DFT results

rhombohedral YAu2Al (space group R-3m) by r2SCAN meta-GGA → plasma frequency 6.36 eV, rms Fermi velocity 8.45 ×10⁵ m/s, resistivity times mean free path 10.7 ×10⁻¹⁶ Ω m², lowest plasma frequency 5.12 eV, highest plasma frequency 6.90 eV, resistivity times mean free path along best axis 9.53 ×10⁻¹⁶ Ω m²
tetragonal PdAl2 (space group I4/mmm) by r2SCAN meta-GGA → plasma frequency 6.35 eV, rms Fermi velocity 10.5 ×10⁵ m/s, resistivity times mean free path 13.1 ×10⁻¹⁶ Ω m², lowest plasma frequency 3.78 eV, highest plasma frequency 7.31 eV, resistivity times mean free path along best axis 10.0 ×10⁻¹⁶ Ω m²
TlCu6O8I (space group Fm-3m) by r2SCAN meta-GGA → plasma frequency 1.65 eV, rms Fermi velocity 2.16 ×10⁵ m/s, resistivity times mean free path 42.7 ×10⁻¹⁶ Ω m², spin polarisation of current 91 %
orthorhombic Ta2Rh5Ga (space group Pbam) by r2SCAN meta-GGA → plasma frequency 1.70 eV, rms Fermi velocity 3.58 ×10⁵ m/s, resistivity times mean free path 64.4 ×10⁻¹⁶ Ω m², lowest plasma frequency 1.44 eV, highest plasma frequency 2.05 eV, resistivity times mean free path along best axis 43.8 ×10⁻¹⁶ Ω m²
rhombohedral La2Mg16Pd (space group R3m) by r2SCAN meta-GGA → plasma frequency 2.71 eV, rms Fermi velocity 3.45 ×10⁵ m/s, resistivity times mean free path 25.5 ×10⁻¹⁶ Ω m², lowest plasma frequency 2.35 eV, highest plasma frequency 3.31 eV, resistivity times mean free path along best axis 17.5 ×10⁻¹⁶ Ω m²
tetragonal Sr2MgGa (space group P4/mmm) by r2SCAN meta-GGA → plasma frequency 4.34 eV, rms Fermi velocity 6.00 ×10⁵ m/s, resistivity times mean free path 17.4 ×10⁻¹⁶ Ω m², lowest plasma frequency 3.69 eV, highest plasma frequency 4.63 eV, resistivity times mean free path along best axis 15.0 ×10⁻¹⁶ Ω m²
tetragonal Ti2NbGa2 (space group P4/mbm) by r2SCAN meta-GGA → plasma frequency 3.36 eV, rms Fermi velocity 2.75 ×10⁵ m/s, resistivity times mean free path 13.0 ×10⁻¹⁶ Ω m², lowest plasma frequency 2.74 eV, highest plasma frequency 4.34 eV, resistivity times mean free path along best axis 8.13 ×10⁻¹⁶ Ω m²
tetragonal LaNiRuAs2 (space group P4/nmm) by r2SCAN meta-GGA → plasma frequency 3.59 eV, rms Fermi velocity 3.53 ×10⁵ m/s, resistivity times mean free path 16.0 ×10⁻¹⁶ Ω m², lowest plasma frequency 2.77 eV, highest plasma frequency 3.94 eV, resistivity times mean free path along best axis 13.9 ×10⁻¹⁶ Ω m²
Rh2CuZn (space group Cm) by r2SCAN meta-GGA → plasma frequency 4.10 eV, rms Fermi velocity 3.10 ×10⁵ m/s, resistivity times mean free path 10.2 ×10⁻¹⁶ Ω m², lowest plasma frequency 3.63 eV, highest plasma frequency 4.73 eV, resistivity times mean free path along best axis 8.28 ×10⁻¹⁶ Ω m²
tetragonal Pd4Pt4Al (space group I4/mmm) by r2SCAN meta-GGA → plasma frequency 5.86 eV, rms Fermi velocity 4.20 ×10⁵ m/s, resistivity times mean free path 7.23 ×10⁻¹⁶ Ω m², lowest plasma frequency 5.55 eV, highest plasma frequency 6.44 eV, resistivity times mean free path along best axis 6.29 ×10⁻¹⁶ Ω m²
AuAsTe2 (space group P4/mmm) by r²SCAN+rVV10 → plasma frequency 8.97 eV, rms Fermi velocity 13.0 ×10⁵ m/s, resistivity times mean free path 8.19 ×10⁻¹⁶ Ω m², lowest plasma frequency 8.96 eV, highest plasma frequency 8.99 eV, resistivity times mean free path along best axis 8.10 ×10⁻¹⁶ Ω m²
ScB12 (space group Fm-3m) by r2SCAN meta-GGA → plasma frequency 5.20 eV, rms Fermi velocity 9.99 ×10⁵ m/s, resistivity times mean free path 18.2 ×10⁻¹⁶ Ω m²